Computed values

| crystal | space group | theory | result |
|---|---|---|---|
| CoBe3 | I4/mmm | DFT (r2SCAN) | unit cell volume (16 atoms) 133.0 Å³ |
| ScH2Br | P2_1/m | DFT (r2SCAN) | unit cell volume (Z = 2) 136.7 Å³ |
| BaAu4Se3 | Cmcm | DFT (r2SCAN) | unit cell volume (32 atoms) 770.8 Å³; volume per atom 24.09 Å³ |
| Na4O(NO2)2 | Fmmm | r²SCAN+rVV10 | unit cell volume 593.6 Å³; number of formula units Z 4; volume per atom 13.49 Å³ |